Calculations on iron aluminum silicide (Fe6AlSi) (P4/mmm, #123) with r2SCAN yield a formation energy of -0.19 eV per atom.
With r2SCAN0, we obtain for BaGa2Ge2O8 (P21/c, #14) a formation energy of -2.26 eV per atom.
With PBEsol, we obtain for intermetallic Mo3Ga4 (Immm, #71) a formation energy of 0.03 eV per atom.
With r2SCAN, we obtain for HfVCSi (Pmn21, #31) (remark: doubtful: it includes the strain energy of another functional's geometry) a formation energy of -0.44 eV per atom.